Calculated properties

rMS-RPBEl predicts that Al₅N₄P (Imm2, orthorhombic) has a volume of 12.2 Å³/atom.

r2SCAN predicts that La₁₅AuO₂₄ (P1̄, triclinic) has a ρ of 6.09 g/cc, a signed distance to the hull of all other phases (positive above) of 56 meV per atom and a cohesive energy of 6.69 eV atom⁻¹.

r²SCAN+rVV10 predicts that Fr2PtH4 (I4/mmm) has a valence-band separation Ev1 − Ev2 of 0.27 eV.

r²SCAN shifted to the HSE06 gap gives Sr₂InTaO₆ (C2/m, monoclinic) a refractive index along the b axis at 589 nm of 2.00, a principal refractive index at 589 nm (axis close to the bc-plane normal) of 2.00 and a refractive index at 10° from [001] at a wavelength of 589 nm of 2.02.

r2SCAN gives Ca₂AgSn₅ (I4̄2m, tetragonal) a calculated Eg of 0.00 eV.

r²SCAN+rVV10 gives AuVTe4 (P2/m) a ρλ along the worst axis of 459 ×10⁻¹⁶ Ω m².

a learned potential gives non-crystalline S₅₅.₄Te₂₂.₆Sb₁₃Ge₉ a mass density of 3.881 g/cc and a number density of 33.875 atoms/nm³.

r2SCAN predicts that Sr₂Pt₃AgSb₄ (P4̄m2, tetragonal) has a ρ of 9.42 g/cc.

r2SCAN predicts that Y(CN2)F (Cmcm) has a me* along b of 0.44 m_e, a me*[100] of 0.73 m_e and an effective mass of electrons along the crystallographic c axis of 0.76 m_e.

r2SCAN gives Ta2V3Si (P63/mmc) a superconducting critical temperature Tc at μ* = 0.10 of 12 K and a superconducting critical temperature Tc at μ* = 0.16 of 7.0 K.

PET-MAD-S 1.6+D3(BJ) (machine-learned potential) gives CaSF₆ (C2, monoclinic) (remark: doubtful: it relaxed to a cell whose proportions differ from the given one's by over 8%) a lowest zone-center optical phonon frequency (negative if imaginary) of 71.47 cm-1.

r2SCAN gives YTi₃Fe₈ (R3m, rhombohedral) an unscreened plasma frequency of 3.18 eV, an rms band velocity at the Fermi level of 3.13 ×10⁵ m/s, a ρ0λ product of 16.2 ×10⁻¹⁶ Ω m², a minimum plasma frequency of 3.10 eV, a largest intraband plasma frequency of 3.21 eV and a ρ × λ (best axis) of 15.9 ×10⁻¹⁶ Ω m².

HSE06 gives Dy₂MgTa₂WN₆ (Cmcm, orthorhombic) (remark: 4f levels left out) a calculated min. direct gap of 1.05 eV.

r²SCAN with HSE06 band edges predicts that O on Cl's site in ErMoO4Cl (C2/m) (in the growth that favours it most) has a charge-state +1 formation energy (EF at the VB maximum) of 0.47 eV, a charge-state 0 formation energy (EF at the VB maximum) of 2.14 eV and a charge-state -1 formation energy (EF at the VB maximum) of 4.06 eV.

r2SCAN predicts that YPd (Cmcm) has an Y 4d partial density of states at the Fermi level per eV per Y atom of 0.84 and a Pd 4d partial density of states at the Fermi level per eV per Pd atom of 0.11.

r²SCAN+U gives low-temperature V₃O₅ a 3d orbital population per V atom (occupied states) of 3.1, a mean energy of the filled vanadium 3d states measured from the valence band edge of -3.13 eV, a 2p orbital population per O atom (occupied states) of 5.0 and a mean energy of the filled oxygen 2p states measured from the valence band edge of -4.77 eV.